Calculated properties

With r2SCAN+rVV10, we obtain for ThCaBr6 (space group #51) a unit cell volume of 465.4 Å³ and a number of formula units Z of 2.
Calculations on Ca5B3O9F (space group #8) with PET-OMat-S (machine-learned potential) yield a unit cell volume (36 atoms) of 467.1 Å³ and a volume per atom of 12.97 Å³.
With r²SCAN, we obtain for Fe4CoNiAs6 (space group P21/m) a unit cell volume (Z = 2) of 334.3 Å³.
With GGA-PBEsol, we obtain for InZrHfMg (space group #47) a unit cell volume of 83.60 Å³ and a number of atoms in the cell of 4.
With PET-MAD-S 1.6 (machine-learned potential), we obtain for In6P2As3Sb (space group #10) a unit cell volume (12 atoms) of 277.6 Å³ and a volume per atom of 23.13 Å³.
With r2SCAN+U, we obtain for Tl3MoBrF5 (space group Cm) a unit cell volume (Z = 2) of 440.8 Å³.
Calculations on BiS2 (bismuth disulfide) (space group #12) with PET-MAD-S 1.6+D3(BJ) (machine-learned potential) yield a unit cell volume (Z = 8) of 575.5 Å³ and a volume per atom of 23.98 Å³.
With r²SCAN, we obtain for Mo5Nb3 (space group #229) a unit cell volume of 262.2 Å³, a number of formula units Z of 2 and a volume per atom of 16.39 Å³.